First-principles data

formula & space group & functional & result \\
\hline
zinc-blende GeSi & - & GFN1-xTB (tight binding) & volume of the conventional unit cell 185.1 Å³; number of formula units Z 4 \\
orthorhombic AlIn$_{2}$GaSe$_{4}$ & I222 & PET-OMat-S (machine-learned potential) & cell volume 422.9 Å³; number of atoms in the cell 16 \\